At the SCAN+rVV10 level, Ruddlesden-Popper strontium orthotitanate in I4/mmm (under biaxial strain of +1.5% in the (110) plane, other dimensions fixed) shows an energy relative to the unstrained cell of 5.609 meV/atom and a mean in-plane stress, positive in tension of 4.786 GPa.